Q: What does DFT (r2SCAN) give for the Mössbauer signal from 189Os nuclei in HgOs2F11 in C2/m?
A: The average isomer shift relative to a ¹⁸⁹Ir source is 0.36 mm/s.